First-principles data

Compound; Space group; Case; Theory; Remark; Surface energy per unit area [J/m²]
Li2ScAlS4; C2, monoclinic; (22-1) surface; r2SCAN meta-GGA; -; 0.44
Zr4InC2S; P-6m2, hexagonal; (11-20) surface, 6.7 Å film; WC; doubtful: it includes the strain energy of another functional's geometry; 2.34